Simulation summary

[DFT-r2SCAN] LaCu2 on ZnO(000-1): interface energy = -3.67 J/m²
[DFT-r2SCAN] CaAl₂P₂ (space group P6₃/mmc): elastic constant (C11) = 151 GPa, elastic constant (C12) = 37.5 GPa, elastic constant (C13) = 35.0 GPa, elastic constant (C33) = 142 GPa, elastic constant (C44) = 46.3 GPa
[HISS] CuAu-type NbIr(101) surface, 4.6 Å thick film (remark: doubtful: the cells may differ in a second way, such as a distortion that only some of them made, so their differences needn't come from the stated change): work function = 4.48 eV
[DFT-r2SCAN] Fe₅SiB₂ (space group I4/mcm): mean Bader charge (Fe) = 0.34 e, mean Bader charge (Si) = -0.34 e, mean Bader charge (B) = -0.68 e
[DFT-HSE06] delta-germanium(IV) sulfide, n-type carriers: highest power factor over relaxation time (300 K) = 11 ×10¹⁰ W/(m K² s), highest power factor over relaxation time (600 K) = 22 ×10¹⁰ W/(m K² s), highest power factor over relaxation time (900 K) = 30 ×10¹⁰ W/(m K² s)
[r²SCAN+U] CoMnB₂O₅ (space group P-1): largest spin moment within a sphere = 4.15 μB
[DFT-r2SCAN] NpZr₃N₆ (space group R-3): electrons per atom (filled shells, Np 6d) = 1.8, band centre from the valence band top (filled shells, Np 6d) = -3.68 eV, electrons per atom (filled shells, Np 5f) = 3.8, band centre from the valence band top (filled shells, Np 5f) = -1.39 eV, electrons per atom (filled shells, Zr 4d) = 2.0, band centre from the valence band top (filled shells, Zr 4d) = -3.06 eV
[DFT-r2SCAN] Sb₄Te₃Se₃ (space group Cm): volume = 31.4 Å³/atom
[DFT-r2SCAN] CaY3Pd4 (space group P4/mmm): reflectance (450 nm) = 36 %, reflectance (550 nm) = 52 %, reflectance (633 nm) = 65 %, reflectance (650 nm) = 66 %
[PET-OMat-S (machine-learned potential)] RePtFe₂ (space group C2/m) (remark: not the ground state): shear modulus (Hill average) = 111.9 GPa, Young's modulus (Hill average) = 272.9 GPa, highest zone-centre vibration of the computed cell = 271.9 cm⁻¹, energy of mixing from ReFe and PtFe in the Pmma structure = 110.6 meV/atom, Poisson's ratio (Hill average) = 0.220, longitudinal speed of sound in a polycrystal = 4.416 km/s
[MGGAC] In₂Ga₂PAs₃ (space group R3m): calculated smallest direct gap = 0.985 eV
[r²SCAN+rVV10] I4/mcm CoSn2(110) on P63/mmc Ru(10-10): work of separation = 3.74 J/m², shortest distance across = 2.67 Å, contact potential = -0.370 eV
[DFT-HSE06] EuHfAs₂ (space group R-3m): calculated band gap = 0.00 eV
[DFT-HSE06] Cd2V2O7 (space group C2/m): calculated band gap = 3.95 eV
[DFT-r2SCAN] Mg₂Cu₅Ga₄ (space group Fmmm): mean Bader basin volume (Mg) = 7.0 Å³, mean Bader basin volume (Cu) = 16.8 Å³, mean Bader basin volume (Ga) = 19.0 Å³
[r²SCAN+rVV10] MnSb₂N₄H₈S₄ (space group C2/c): bulk modulus = 30 GPa
[DFT-r2SCAN] TiTa₆₃N₆₄ (space group Fm-3m): magnetic moment = 0.00 μB/atom
[EAM (force field)] TiCuAu (space group P6/mmm), (2,2) superlattice: volume = 16.3 Å³/atom
[r²SCAN+rVV10] amorphous Zr36Hf23Al22Si19 oxynitride with 37% N (remark: a learned potential made the glass): density = 5.615 g/cm³, Young's modulus = 146.125 GPa, mean coordination of the cations = 5.203, mean bond length = 2.025 Å, formation energy = -2.664 eV/atom
[r²SCAN+U] MnTiWO₆ (space group P-31c): bulk modulus = 133 GPa
[DFT-r2SCAN] HfTaN (space group P4/nmm): resistivity times mean free path along worst axis = 12.2 ×10⁻¹⁶ Ω m²
[DFT-r2SCAN] Cr₂CoNi₅ (space group I4/mmm) (remark: doubtful): volume = 11.0 Å³/atom
[DFT-r2SCAN] Rb₂VPoSe₂ (space group C2/m): Curie Weiss temperature = -287 K
[DFT-r2SCAN] Hf₂ZrPtAu₂Al₃ (space group Amm2): volume = 18.0 Å³/atom